DFT results

* PbFeO(BO3) (Pnma, orthorhombic): r2SCAN+U hole effective mass along [100] 5.0 m_e, c-axis hole mass mh,c 8.3 m_e, effective hole mass parallel to b 9.6 m_e
* BaYAgSe2S (Cmcm, orthorhombic): r2SCAN+rVV10 hole effective mass along [100] 0.39 m_e, effective hole mass parallel to b 0.94 m_e, c-axis hole mass mh,c 1.3 m_e
* Rb2Ni2TeO6 (C2/m, monoclinic): r2SCAN+U effective hole mass parallel to b 6.5 m_e, effective mass of holes at 9° to the bc-plane normal 20 m_e
* Sr2CaTi3O9 (Pm, monoclinic): DFT (r2SCAN) effective mass of holes in the [101] direction 1.5 m_e, effective hole mass parallel to b 3.3 m_e, effective mass of holes in the [10−1] direction 9.4 m_e
* C20H18N4O15P2V4 (P-1, triclinic): r2SCAN+rVV10 hole eff. mass (2° from a) 16 m_e
* K3GaS3 (P2_1/c, monoclinic): r2SCAN+rVV10 hole effective mass at 13° from the c axis 2.7 m_e, effective hole mass parallel to b 6.1 m_e, effective mass of holes at 13° to the bc-plane normal 13 m_e
* PbFe3(CO3)4 (C2, monoclinic): r2SCAN+U hole eff. mass (18° from a) 17 m_e, hole effective mass at 18° from the c* axis 33 m_e
* NaNb2PS10 (C2/c, monoclinic): r2SCAN+rVV10 c-axis hole mass mh,c 3.4 m_e, effective hole mass parallel to b 12 m_e, hole effective mass perpendicular to the bc plane 21 m_e
* SrAlO(BO3) (Pccn, orthorhombic): DFT (r2SCAN) c-axis hole mass mh,c 2.3 m_e, hole effective mass along [100] 3.9 m_e
* FrIn(SO4)2 (C2/m): DFT (r2SCAN) effective hole mass parallel to b 2.9 m_e, hole eff. mass (2° from a) 6.0 m_e
* Cd2RhNpO8 (Cmmm, orthorhombic): DFT (r2SCAN) hole effective mass along [100] 1.4 m_e, effective hole mass parallel to b 1.7 m_e, c-axis hole mass mh,c 2.2 m_e
* Rb3AmO4 (P2/c, monoclinic): DFT (r2SCAN) hole effective mass at 5° from the c* axis 3.5 m_e, hole eff. mass (5° from a) 7.7 m_e, effective hole mass parallel to b 13 m_e